First-principles data

CuNbO3 (C2/m) was studied in r2SCAN, where its self-trapping energy EST for electrons equals 0.23 eV and its energy of the self-trapped electron level below the conduction band edge equals 0.53 eV.
Within PBEsol, BaAl₂Cd₂ (I4/mmm) is found to have a theoretical electronic band gap of 0.0 eV.
Within r2SCAN, Sc₄Pt₃Ge (R3̄m) is found to have a σ_abs/V for a small spherical nanoparticle in water at λ = 400–700 nm of 21 μm²/μm³ and a σ_abs/V for a small spherical nanoparticle in water at λ = 700–1350 nm of 7.4 μm²/μm³.
CaPdSn₂ (P2₁/m) was studied in r2SCAN, where its resistivity–mean free path product along the worst axis equals 30.4 ×10⁻¹⁶ Ω m².